{"compound": "LiCdInSe3 (lithium cadmium indium selenide)", "space_group": "Cm, monoclinic", "method": "r²SCAN+rVV10", "unit cell volume [Å³]": 319.2, "number of atoms in the cell": 12}
{"compound": "W4S3Se5", "space_group": "P3m1, trigonal", "method": "r²SCAN+rVV10+SOC", "unit cell volume [Å³]": 235.9, "number of formula units Z": 1}